First-principles data

Q: What does r2SCAN give for the 119Sn Mössbauer spectrum of AgSnNb2S4 in P-3m1?
A: The Sn isomer shift relative to CaSnO₃ or SnO₂ is 3.08 mm/s, the quadrupole splitting (QS) at the Sn site is -1.18 mm/s, the V_zz(Sn) is 14.2 ×10²¹ V/m² and the EFG asymmetry parameter η at the Sn site is 0.00.